DFT results

DySBr [Pmmn, no. 59], at 300 K by r2SCAN+rVV10 -> lattice thermal conductivity 3.4 W/m-K, isotopically pure lattice thermal conductivity 3.4 W/m-K, phonon thermal conductivity κ$_{ph}$ in grains of size 100 nm 2.5 W/m-K, phonon thermal diffusivity 2.5 mm²/s, isochoric heat capacity per unit volume 1.36 MJ/(m³ K), heat-capacity-weighted anharmonic linewidth (% of frequency) 1.6
CuNi$_{9}$O$_{10}$ [P$\bar{1}$, no. 2], at 600 K by r2SCAN+U -> lattice thermal conductivity 5.9 W/m-K, isotopically pure lattice thermal conductivity 5.9 W/m-K, phonon thermal conductivity κ$_{ph}$ in grains of size 100 nm 4.8 W/m-K, phonon thermal diffusivity 1.4 mm²/s, isochoric heat capacity per unit volume 4.27 MJ/(m³ K), heat-capacity-weighted anharmonic linewidth (% of frequency) 5.0
Na$_{2}$LiIrO$_{4}$ [P2/m, no. 10], at 300 K by r²SCAN -> lattice thermal conductivity 7.2 W/m-K, isotopically pure lattice thermal conductivity 7.2 W/m-K, phonon thermal conductivity κ$_{ph}$ in grains of size 100 nm 5.7 W/m-K, phonon thermal diffusivity 2.3 mm²/s, isochoric heat capacity per unit volume 3.07 MJ/(m³ K), heat-capacity-weighted anharmonic linewidth (% of frequency) 2.6
AgGaGeSe4 [I-4], at 600 K by r2SCAN+rVV10 -> lattice thermal conductivity 1.1 W/m-K, isotopically pure lattice thermal conductivity 1.1 W/m-K, phonon thermal conductivity κ$_{ph}$ in grains of size 100 nm 0.82 W/m-K, phonon thermal diffusivity 0.68 mm²/s, isochoric heat capacity per unit volume 1.65 MJ/(m³ K), heat-capacity-weighted anharmonic linewidth (% of frequency) 4.4
barium hexafluorostannate (BaSnF6) [R-3], at 300 kelvin by r²SCAN -> lattice thermal conductivity 2.0 W/m-K, isotopically pure lattice thermal conductivity 2.0 W/m-K, phonon thermal conductivity κ$_{ph}$ in grains of size 100 nm 1.8 W/m-K, phonon thermal diffusivity 0.81 mm²/s, isochoric heat capacity per unit volume 2.42 MJ/(m³ K), heat-capacity-weighted anharmonic linewidth (% of frequency) 3.8
BaY2MnS5 [I4/mcm], at 300 K by r²SCAN -> lattice thermal conductivity along the a axis 1.2 W/m-K, lattice thermal conductivity along the b axis 1.2 W/m-K, c-axis lattice thermal conductivity 1.1 W/m-K
Li$_{3}$FeF$_{6}$ [Pna2$_{1}$, no. 33], at 300 K by r2SCAN+U -> lattice thermal conductivity 2.0 W/m-K, isotopically pure lattice thermal conductivity 2.0 W/m-K, phonon thermal conductivity κ$_{ph}$ in grains of size 100 nm 1.8 W/m-K, phonon thermal diffusivity 0.58 mm²/s, isochoric heat capacity per unit volume 3.38 MJ/(m³ K), heat-capacity-weighted anharmonic linewidth (% of frequency) 6.7
KCeSiS$_{4}$ [P2$_{1}$, no. 4], at 300 K by r2SCAN+rVV10 -> lattice thermal conductivity 0.87 W/m-K, isotopically pure lattice thermal conductivity 0.89 W/m-K, phonon thermal conductivity κ$_{ph}$ in grains of size 100 nm 0.72 W/m-K, phonon thermal diffusivity 0.60 mm²/s, isochoric heat capacity per unit volume 1.46 MJ/(m³ K), heat-capacity-weighted anharmonic linewidth (% of frequency) 3.4
Ca2NiTeO6 [P21/c], at 300 K by r2SCAN+U -> lattice thermal conductivity 5.7 W/m-K, isotopically pure lattice thermal conductivity 5.7 W/m-K, phonon thermal conductivity κ$_{ph}$ in grains of size 100 nm 4.1 W/m-K, phonon thermal diffusivity 2.1 mm²/s, isochoric heat capacity per unit volume 2.76 MJ/(m³ K), heat-capacity-weighted anharmonic linewidth (% of frequency) 1.9
Rb$_{5}$Au$_{3}$O$_{2}$ [Pbam, no. 55], at 300 K by r2SCAN+rVV10 -> lattice thermal conductivity 0.47 W/m-K, isotopically pure lattice thermal conductivity 0.47 W/m-K, phonon thermal conductivity κ$_{ph}$ in grains of size 100 nm 0.43 W/m-K, phonon thermal diffusivity 0.35 mm²/s, isochoric heat capacity per unit volume 1.36 MJ/(m³ K), heat-capacity-weighted anharmonic linewidth (% of frequency) 5.9
GaSbO4 [I41md], at 600 K by r²SCAN -> lattice thermal conductivity 11 W/m-K, isotopically pure lattice thermal conductivity 11 W/m-K, phonon thermal conductivity κ$_{ph}$ in grains of size 100 nm 8.0 W/m-K, phonon thermal diffusivity 3.2 mm²/s, isochoric heat capacity per unit volume 3.50 MJ/(m³ K), heat-capacity-weighted anharmonic linewidth (% of frequency) 2.5
SrCaZnSbAs [Cmc21], at 600 K by r2SCAN+rVV10 -> lattice thermal conductivity along the a axis 1.2 W/m-K, lattice thermal conductivity along the b axis 0.77 W/m-K, c-axis lattice thermal conductivity 0.99 W/m-K
Sr$_{4}$SnO$_{6}$ [R$\bar{3}$c, no. 167], at 300 K by r²SCAN -> lattice thermal conductivity along the a axis 3.0 W/m-K, lattice thermal conductivity along the b axis 3.0 W/m-K, c-axis lattice thermal conductivity 4.7 W/m-K
Bi$_{2}$CuIrO$_{8}$ [Cmmm, no. 65], at 300 K by r²SCAN (remark: metallic, and in good metals electrons carry most of the heat; the lattice part leaves out scattering by electrons, so may be too high) -> lattice thermal conductivity 6.7 W/m-K, isotopically pure lattice thermal conductivity 6.7 W/m-K, phonon thermal conductivity κ$_{ph}$ in grains of size 100 nm 4.8 W/m-K, phonon thermal diffusivity 2.5 mm²/s, isochoric heat capacity per unit volume 2.70 MJ/(m³ K), heat-capacity-weighted anharmonic linewidth (% of frequency) 2.7
stillwellite-type PrGeBO$_{5}$ [P3$_{1}$, no. 144], at 600 K by r²SCAN -> lattice thermal conductivity 2.3 W/m-K, isotopically pure lattice thermal conductivity 2.3 W/m-K, phonon thermal conductivity κ$_{ph}$ in grains of size 100 nm 2.0 W/m-K, phonon thermal diffusivity 0.75 mm²/s, isochoric heat capacity per unit volume 3.02 MJ/(m³ K), heat-capacity-weighted anharmonic linewidth (% of frequency) 4.2
Ba$_{2}$HfZrO$_{6}$ [Fm$\bar{3}$m, no. 225], at 300 K by r²SCAN -> lattice thermal conductivity 5.4 W/m-K, isotopically pure lattice thermal conductivity 5.4 W/m-K, phonon thermal conductivity κ$_{ph}$ in grains of size 100 nm 4.6 W/m-K, phonon thermal diffusivity 2.3 mm²/s, isochoric heat capacity per unit volume 2.35 MJ/(m³ K), heat-capacity-weighted anharmonic linewidth (% of frequency) 2.8
ZrTe$_{5}$ [Cmcm, no. 63], at 600 K by r2SCAN+rVV10 -> lattice thermal conductivity 1.0 W/m-K, isotopically pure lattice thermal conductivity 1.0 W/m-K, phonon thermal conductivity κ$_{ph}$ in grains of size 100 nm 0.87 W/m-K, phonon thermal diffusivity 0.83 mm²/s, isochoric heat capacity per unit volume 1.21 MJ/(m³ K), heat-capacity-weighted anharmonic linewidth (% of frequency) 4.8
KSi$_{2}$N$_{3}$ [Cmc2$_{1}$, no. 36], at 300 K by r²SCAN -> lattice thermal conductivity along the a axis 44 W/m-K, lattice thermal conductivity along the b axis 43 W/m-K, c-axis lattice thermal conductivity 46 W/m-K
SrMnSeO$_{6}$ [P312, no. 149], at 600 K by r2SCAN+U -> lattice thermal conductivity along the a axis 6.8 W/m-K, lattice thermal conductivity along the b axis 6.8 W/m-K, c-axis lattice thermal conductivity 3.1 W/m-K
MnAsS$_{4}$ [C2/m, no. 12], at 300 K by r2SCAN+rVV10 (remark: metallic, and in good metals electrons carry most of the heat; the lattice part leaves out scattering by electrons, so may be too high) -> lattice thermal conductivity 15 W/m-K, isotopically pure lattice thermal conductivity 15 W/m-K, phonon thermal conductivity κ$_{ph}$ in grains of size 100 nm 9.0 W/m-K, phonon thermal diffusivity 8.0 mm²/s, isochoric heat capacity per unit volume 1.92 MJ/(m³ K), heat-capacity-weighted anharmonic linewidth (% of frequency) 0.92
FeIn(BO$_{3}$)$_{2}$ [R$\bar{3}$, no. 148], at 300 K by r2SCAN+U -> lattice thermal conductivity along the a axis 15 W/m-K, lattice thermal conductivity along the b axis 15 W/m-K, c-axis lattice thermal conductivity 13 W/m-K
La3BO3N2 [Pnma], at 600 K by r²SCAN -> lattice thermal conductivity along the a axis 1.6 W/m-K, lattice thermal conductivity along the b axis 2.0 W/m-K, c-axis lattice thermal conductivity 1.5 W/m-K
Ca$_{2}$NbMoO$_{6}$ [P2$_{1}$/c, no. 14], at 600 K by r2SCAN+U -> lattice thermal conductivity 3.2 W/m-K, isotopically pure lattice thermal conductivity 3.2 W/m-K, phonon thermal conductivity κ$_{ph}$ in grains of size 100 nm 2.7 W/m-K, phonon thermal diffusivity 1.0 mm²/s, isochoric heat capacity per unit volume 3.17 MJ/(m³ K), heat-capacity-weighted anharmonic linewidth (% of frequency) 4.8
Zn$_{2}$SnS$_{4}$ [I$\bar{4}$2m, no. 121], at 600 K by r²SCAN -> lattice thermal conductivity 4.5 W/m-K, isotopically pure lattice thermal conductivity 4.6 W/m-K, phonon thermal conductivity κ$_{ph}$ in grains of size 100 nm 2.6 W/m-K, phonon thermal diffusivity 2.5 mm²/s, isochoric heat capacity per unit volume 1.79 MJ/(m³ K), heat-capacity-weighted anharmonic linewidth (% of frequency) 2.8
Sr5TeSe4 [I4/m], at 300 K by r2SCAN+rVV10 -> lattice thermal conductivity along the a axis 7.3 W/m-K, lattice thermal conductivity along the b axis 7.3 W/m-K, c-axis lattice thermal conductivity 8.1 W/m-K
GdCuO$_{2}$ [R$\bar{3}$m, no. 166], at 300 K by r²SCAN -> lattice thermal conductivity along the a axis 16 W/m-K, lattice thermal conductivity along the b axis 16 W/m-K, c-axis lattice thermal conductivity 18 W/m-K
MgCrF$_{6}$ [R$\bar{3}$, no. 148], at 300 K by r2SCAN+U -> lattice thermal conductivity 6.5 W/m-K, isotopically pure lattice thermal conductivity 6.5 W/m-K, phonon thermal conductivity κ$_{ph}$ in grains of size 100 nm 5.2 W/m-K, phonon thermal diffusivity 2.3 mm²/s, isochoric heat capacity per unit volume 2.77 MJ/(m³ K), heat-capacity-weighted anharmonic linewidth (% of frequency) 2.5
wurtzite BeTe, at 300 K by r²SCAN -> lattice thermal conductivity 60 W/m-K, isotopically pure lattice thermal conductivity 120 W/m-K, phonon thermal conductivity κ$_{ph}$ in grains of size 100 nm 23 W/m-K, phonon thermal diffusivity 40 mm²/s, isochoric heat capacity per unit volume 1.52 MJ/(m³ K), heat-capacity-weighted anharmonic linewidth (% of frequency) 0.25
ScPSe$_{4}$ [C2/m, no. 12], at 300 K by r2SCAN+rVV10 -> lattice thermal conductivity along the a axis 3.1 W/m-K, lattice thermal conductivity along the b axis 1.7 W/m-K, c-axis lattice thermal conductivity 0.71 W/m-K
In2SnS [I-42d], at 300 K by r2SCAN+rVV10 -> lattice thermal conductivity along the a axis 4.4 W/m-K, lattice thermal conductivity along the b axis 4.4 W/m-K, c-axis lattice thermal conductivity 4.2 W/m-K
ZrSe$_{2}$ [P2$_{1}$/m, no. 11], at 300 K by r²SCAN -> lattice thermal conductivity along the a axis 3.6 W/m-K, lattice thermal conductivity along the b axis 5.9 W/m-K, c-axis lattice thermal conductivity 6.7 W/m-K
BaY2O4 [Pnma], at 600 K by r²SCAN -> lattice thermal conductivity along the a axis 2.1 W/m-K, lattice thermal conductivity along the b axis 4.3 W/m-K, c-axis lattice thermal conductivity 1.8 W/m-K